Simulation summary

Calculations on BaAuSnGe2 (I4mm) with r2SCAN yield an E_form of -0.5 eV/atom.
With r2SCAN+U, we obtain for Ca(VO)₂(PO₄)₂ (Fdd2) an E_form of -2.7 eV/atom.
Calculations on Hg5SeTe4 (I-4) with r2SCAN yield an E_form of -0.2 eV/atom.
As measured, KSO4 (P-1) has a formation enthalpy of -1918 kJ/mol for K2S2O8 (triclinic, 298 K). Calculations on KSO₄ (P1̄) with MACE-MPA-0 (machine-learned potential) (remark: doubtful: it relaxed to a cell whose proportions differ from the given one's by over 8%) yield an E_form of -1.7 eV/atom.
With r2SCAN+rVV10, we obtain for LiIn₃Ta₂O₆ (P6₃/mcm) an E_form of -2.2 eV/atom.
Calculations on Na₃Li₃As₂ (P2₁/m) with r2SCAN yield an E_form of -0.7 eV/atom.
Calculations on GdSb₈(BF₄)₇F₃₆ (Pm) with r2SCAN+rVV10 yield an E_form of -2.7 eV/atom.
With r2SCAN+SOC, we obtain for Cu₄In₃Bi (C2/m) (remark: doubtful: it includes the strain energy of another functional's geometry) an E_form of 0.1 eV/atom.
With r2SCAN, we obtain for TmSbO4 (P21/c) an E_form of -2.7 eV/atom.
With LDA, we obtain for Ag₂HgSnSe₂Te₂ (C2) (remark: doubtful: it includes the strain energy of another functional's geometry) an E_form of -0.1 eV/atom.
Calculations on AgLi₂LaP₂ (P3̄m1) with RPA@r2SCAN yield an E_form of -0.9 eV/atom.
Calculations on La₃Ni₃Al₂ (Pnma) with r2SCAN yield an E_form of -0.5 eV/atom.
Calculations on MgCrRh6 (P4/mmm) with r2SCAN yield an E_form of -0.2 eV/atom.
With MS-PBEl, we obtain for TaWMo₂P₄ (Pmm2) (remark: doubtful: it includes the strain energy of another functional's geometry) an E_form of -0.6 eV/atom.
Calculations on Ba2ZnO2ClBr (I4mm) with SevenNet-l3i5+D3(BJ) (machine-learned potential) yield an E_form of -2.3 eV/atom.
With r2SCAN, we obtain for Ca3O2 (Cmcm) an E_form of -2.5 eV/atom.